vanadium disilicide (space group I4/mmm)
functional: DFT-r2SCAN
unit cell volume: 75.42 Å³
number of atoms in the cell: 6